Simulation summary

formula; space group; method; result
Cr3SnC6SbTe2; P21/m; r2SCAN; "cell volume 485.9 Å³; number of formula units Z 2"
Mg2SSe; Pmmn, orthorhombic; PET-OMAD-S (machine-learned potential); "cell volume 150.2 Å³; number of formula units Z 2"
MgCdGe2P3As; P1; HSE06; cell volume (8 atoms) 183.1 Å³
Ag4Sn2Se3STe2; P1, triclinic; r2SCANh; "cell volume 348.6 Å³; number of formula units Z 1"
Sn2C; Fm-3m, cubic; HSE06; "cell volume 249.2 Å³; number of atoms in the cell 12"
Bi2Sn2Se5; P-3m1, trigonal; r2SCAN+rVV10; "cell volume 252.9 Å³; number of atoms in the cell 9; volume per atom 28.10 Å³"
ilmenite-type manganese metastannate; R-3, rhombohedral; r2SCAN+U; "cell volume (hexagonal axes, 30 atoms) 363.0 Å³; volume per atom 12.10 Å³"
α-manganese sulfate; -; r2SCAN; "cell volume (Z = 4) 289.4 Å³; volume per atom 12.06 Å³"
BeVN2; P6_3/mmc, hexagonal; MACE-MPA-0 (machine-learned potential); "cell volume 60.65 Å³; number of atoms in the cell 8"
HfPtS4; P-3m1, trigonal; PET-OMAD-S+D3(BJ) (machine-learned potential); "cell volume 109.9 Å³; number of formula units Z 1"
CsKMnF5; C2/m, monoclinic; PBE+U; "cell volume 586.6 Å³; number of atoms in the cell 32"
Pb4HfZrSn2O12; Amm2, orthorhombic; MACE-MPA-0 (machine-learned potential); cell volume (40 atoms) 582.4 Å³
Hf2Mo; Cmcm, orthorhombic; r2SCAN; "cell volume 236.9 Å³; number of atoms in the cell 12"
cesium aluminate; Fd-3m, cubic; PBE; cell volume (Z = 8) 553.8 Å³
pyrochlore lutetium stannate; -; PBEsol; cell volume (88 atoms) 1089 Å³
Tl2HgSiTe4; I-42m, tetragonal; r2SCAN+rVV10; "cell volume 502.9 Å³; number of formula units Z 2"
Nb6SnGeC2; Amm2; PBEsol; "cell volume 303.2 Å³; number of atoms in the cell 20"
Li3SbS4; I-42m; PET-OMat-S+D3(BJ) (machine-learned potential); "cell volume 332.5 Å³; number of atoms in the cell 16"
Ge4Si3; R3m, rhombohedral; PBE; "cell volume (hexagonal axes, Z = 6) 939.7 Å³; volume per atom 22.37 Å³"
K2PmErTe4; P2/m; r2SCAN+rVV10; "cell volume 282.8 Å³; number of formula units Z 1"
BaPbSn2O6; P4/mmm, tetragonal; r2SCAN; "cell volume (Z = 1) 138.7 Å³; volume per atom 13.87 Å³"
AgZn5; P-62m, hexagonal; HSE12s; "cell volume (Z = 1) 92.23 Å³; volume per atom 15.37 Å³"
Sc4Te3Se; Pm-3m, cubic; PET-OMat-S (machine-learned potential); "cell volume (8 atoms) 195.8 Å³; volume per atom 24.47 Å³"
VNb2Pt; P42/mmc; PBEsol; "cell volume (Z = 2) 127.0 Å³; volume per atom 15.87 Å³"
Nb2CSi; R-3m, rhombohedral; PET-OMat-S (machine-learned potential); "cell volume (hexagonal axes) 172.8 Å³; number of formula units Z 3; volume per atom 14.40 Å³"
IrCo3; Imm2; PBEsol; cell volume (8 atoms) 91.61 Å³
In2S; R-3m; r2SCAN; "cell volume (hexagonal axes) 454.0 Å³; number of atoms in the cell 18; volume per atom 25.22 Å³"
lead dioxide; Pnma, orthorhombic; r2SCAN; cell volume (24 atoms) 337.7 Å³
Zr8Sn3Ge; P422, tetragonal; r2SCAN; "cell volume 266.7 Å³; number of formula units Z 1; volume per atom 22.23 Å³"
CsPN2; Fd-3m, cubic; N12-SX; "cell volume 435.6 Å³; number of formula units Z 8"
BaSnZr2O6; Pmm2, orthorhombic; PBEsol; cell volume (Z = 1) 145.8 Å³
Hf4PtS8Se2; Cm, monoclinic; PET-MAD-S 1.6+D3(BJ) (machine-learned potential); cell volume (Z = 2) 670.7 Å³